First-principles data

Ca2RhAl3 [#194] | r2SCAN | permittivity at 633 nm (ε1) -1.5 | permittivity at 633 nm (ε2) 21
SrSnTe2 [#123], conduction electrons | r²SCAN + spin-orbit coupling (remark: The undoped crystal's own electrons and holes change the coefficient by 10 μV/K or more up to 10¹⁸ per cm³ at 600 K and up to 10¹⁹ at 900 K, and the second set's often at heavier doping and lower temperature too. Those values hang on the gap, and on giving electrons and holes the same relaxation time. r2SCAN usually makes a gap too narrow. HSE06 gives these bands a gap of 0.50 eV) | highest power factor over relaxation time (300 K) 24 ×10¹⁰ W/(m K² s) | highest power factor over relaxation time (600 K) 84 ×10¹⁰ W/(m K² s) | highest power factor over relaxation time (900 K) 160 ×10¹⁰ W/(m K² s)
SrAcFeReO6 [#123] | r²SCAN+U | magnetic moment 0.00 μB per atom
YBiO3 [Pnma], Bi on Y's site, in the growth that favours it most | r²SCAN with HSE06 band edges (remark: further charges may be stable) | formation energy with Fermi level at valence band top (charge 0) 0.38 eV